Calculated properties

r2SCAN gives tetragonal SrLaSi4 (No. 119) a unit cell volume of 268.9 Å³ and a number of formula units Z of 2.
PBEsol predicts that cubic ErMnCo4 (No. 216) has a volume of the unit cell of 313.2 Å³, a number of formula units Z of 4 and a volume per atom of 13.05 Å³.